Simulation summary

At the a learned potential, harmonic, at constant volume, without any electrons' part, on a structure that the potential relaxed and DFT didn't level, TiMo4N3 in Cmcm shows a constant-volume heat capacity CV at 298 K (MLIP, harmonic approximation) of 155.2 J/(mol K).
According to DFT (r2SCAN), HfTaMo in I4mm has an energy above the convex hull of 79 meV atom⁻¹, a cohesion energy of 6.70 eV atom⁻¹, an electronic density of states at the Fermi level N(EF) of 1.23 per eV per atom, a γ_bare of 8.67 mJ/(mol K²), a ρ of 13.74 g/cm3 and a formation enthalpy with spin-orbit coupling of -0.059 eV atom⁻¹.